DFT-r2SCAN run on InGa2AlO6 [P2_1/m] finished: cell volume V = 221.4 Å³, number of formula units Z = 2
r²SCANh run on Cs2Ti5O11 [C2/m] finished: unit cell volume = 1123 Å³, number of formula units Z = 4
PET-OMAD-S (machine-learned potential) run on B19 VPt [Pmma] finished: cell volume (Z = 2) = 55.04 Å³
r²SCAN0 run on cotunnite-type BaBrCl finished: volume of the conventional unit cell (Z = 4) = 376.8 Å³
DFT-r2SCAN run on Ba2Zn3 [Immm] finished: volume of the conventional unit cell = 297.7 Å³, number of formula units Z = 2
PET-OMAD-S (machine-learned potential) run on wurtzite MgTe finished: cell volume V (4 atoms) = 133.4 Å³
EAM (force field) run on TaCo2Al5 [I4/mmm] (remark: doubtful: it relaxed to a cell whose proportions differ from the given one's by over 8%) finished: conventional cell volume = 241.8 Å³, number of atoms in the cell = 16, volume per atom = 15.11 Å³
PET-OMat-S (machine-learned potential) run on MgPb3Sn2Te6 [P3m1] finished: volume of the conventional unit cell (12 atoms) = 397.5 Å³
LAK run on PtSe [Fm-3m] finished: unit cell volume (8 atoms) = 151.6 Å³
DFT-r2SCAN run on Sc2ZrNi3Al3 [Amm2] finished: unit cell volume = 283.3 Å³, number of formula units Z = 2
DFT-r2SCAN run on Y3InO [Pm-3m] finished: unit cell volume (Z = 1) = 108.6 Å³
DFT-r2SCAN run on Y3LuO6 [Cm] finished: cell volume V = 266.3 Å³, number of formula units Z = 2